With HSE06 hybrid DFT, we obtain for InMnNaCl₆ (P4₂nm) a largest sphere-integrated Mn moment magnitude of 4.50 μ_B.
Calculations on the (100) face of Zn₃BeS₄ (I4̄2m) (7.8-Å-thick slab) with DFT-LDA yield a CBM depth below vacuum of 5.43 eV.
With r2SCAN+D3(BJ)+SOC, we obtain for the (110) surface of Sr5N2S2 (C2/m) (13.4 Å film) a calculated minimum direct band gap of 1.082 eV.
With r2SCAN+rVV10 shifted to the HSE06 gap, we obtain for C₆H₁₈Cl₂N₆Pt (P2₁/c) a real part of the refractive index at 589 nm with the electric field 17° off the a axis of 1.72, a real part of the refractive index for E ∥ b at 589 nm of 1.74 and a n(589 nm) at 33° from c of 1.81.
Calculations on Al₄Co₅Ta (P4/mmm) with PET-OMat-S (machine-learned potential) yield a lowest zone-centre optic mode frequency (negative when imaginary) of 79.60 1/cm.
Calculations on PtNiLa₂O₆ (P2₁/c) with r2SCAN+U yield a mean Ni spin moment together with the spin it induces in its surroundings of 2 μ_B.
Calculations on GaPtAgO₄ (Imma) with HSE06 hybrid DFT yield a calculated lowest direct bandgap of 2.54 eV, a calculated band gap including spin-orbit coupling of 2.23 eV and a calculated smallest direct gap including spin–orbit coupling (SOC) of 2.60 eV.
Calculations on SnSi3 (P-4m2) (at 2 GPa) with GLLB-SC yield a calculated band gap Eg of 0.34 eV.
With HSE06 hybrid DFT, we obtain for VNbLaBaO₆ (R3̄) a calculated lowest direct bandgap of 1.72 eV, a D_calc of 6.53 g/cc and a decomposition energy (negative if stable) of 26 meV atom⁻¹.
With r2SCAN meta-GGA, we obtain for Ag2CdSiS4 (Pmn21) (+3.6% shear strain between [010] and [100]) (remark: without LO-TO splitting) a highest Γ-point phonon frequency of 519 1/cm.
Calculations on La3AmO7 (Cmcm) with r2SCAN meta-GGA yield an avg. Bader vol. (La) of 18.8 Å^3, an avg. Bader vol. (Am) of 15.1 Å^3 and an avg. Bader vol. (O) of 15.0 Å^3.
Calculations on KP4N7 (Pnma) with r2SCAN meta-GGA yield a total (electronic + ionic) dielectric constant of 8.5.
Calculations on Ra2Ge (Pnma) with r2SCAN meta-GGA yield a 4s-projected electron count per Ge site in the occupied bands of 1.8, an occupied Ge 4s band centre relative to EF of -7.15 eV, a 4p-projected electron count per Ge site in the occupied bands of 4.3 and an occupied Ge 4p band centre relative to EF of -1.00 eV.
Calculations on yttrium-site lanthanum (LaY) in Al₂Cu₃Y (Cmcm) (on 1 of 4 sublattice sites) with DFT (PBEsol) yield a DOS within ~0.4 eV of EF of 0.431 states/eV per atom.
With LDA (VWN), we obtain for lead-site antimony (SbPb) in pyrite-type lead(IV) oxide (Pa3̄) (on 1 of 8 sublattice sites) a calculated energy gap between occupied and unoccupied states of 0.000 eV.
Calculations on InYSe₃ (R3c) with DFT (PBEsol) (remark: doubtful) yield a mean electronic dielectric constant ε∞ of 10.03 and a polarization-averaged long-wavelength refractive index of 3.167.
With r2SCAN + spin-orbit coupling, we obtain for BiCa₂Ba₂PO (I4mm) (remark: The undoped crystal's own electrons and holes change the coefficient by 10 μV/K or more up to 10¹⁸ per cm³ at 300 K, up to 10¹⁹ at 600 K and up to 10¹⁹ at 900 K, and the second set's often at heavier doping and lower temperature too. Those values hang on the gap, and on giving electrons and holes the same relaxation time. r2SCAN usually makes a gap too narrow. HSE06 gives these bands a gap of 0.37 eV) a 300 K conductivity-to-relaxation-time ratio (undoped) of 0.031 ×10¹⁸ per Ω m s, a 600 K conductivity-to-relaxation-time ratio (undoped) of 0.48 ×10¹⁸ per Ω m s and a 900 K conductivity-to-relaxation-time ratio (undoped) of 1.5 ×10¹⁸ per Ω m s.
With r2SCAN with HSE06 band edges, we obtain for magnesium-site cobalt (CoMg) in chalcopyrite magnesium germanium diphosphide an emission FWHM at 300 K for hole capture in charge state -1 of 0.25 eV.
With r2SCAN meta-GGA, we obtain for Al₃FeSi₂ (I4cm) an unscreened free-carrier plasma energy ħω_p of 1.98 eV, a lowest of the three principal unscreened plasma energies of 1.53 eV, an energy of the lowest plasmon mode of 18.95 eV, a solar absorptance αs (opaque) of 47 %, a T_vis of a 10 nm film of 16 % and a hyperbolic bandwidth of 0.00 eV.
Calculations on V₂InCl₆ (P3̄1m) with r2SCAN+U+rVV10 yield a reflectance at 450 nm of 13 %, a reflectance at 550 nm of 10 %, a reflectance at 633 nm of 8 % and a reflectance at 650 nm of 8 %.
With r2SCAN + spin-orbit coupling, we obtain for CaNa₂AsF (P4/mmm) a VB spin splitting of 0.00 meV, a VB spin-splitting coefficient α of 0.00 eV Å, a conduction band spin-splitting energy of 0.00 meV and a CB spin-splitting coefficient α of 0.00 eV Å.
With r2SCAN meta-GGA, we obtain for MoZr₂Si₂ (P4/mbm) an average energy of a set of vacancies of 2.90 eV.
With r2SCAN meta-GGA, we obtain for TaHfSr₂O₆ (Fm3̄m) an orbital-resolved DOS at EF for Sr 4d (eV⁻¹ per Sr atom) of 0.074, an orbital-resolved DOS at EF for Hf 5d (eV⁻¹ per Hf atom) of 0.57, an orbital-resolved DOS at EF for Ta 5d (eV⁻¹ per Ta atom) of 1.12 and an orbital-resolved DOS at EF for O 2p (eV⁻¹ per O atom) of 0.028.
With DFT (PBEsol), we obtain for a (110)-oriented film of zirconium oxide (ca. 7 Å thick, outermost zirconium exchanged for tungsten) a CBM depth below vacuum of 4.65 eV.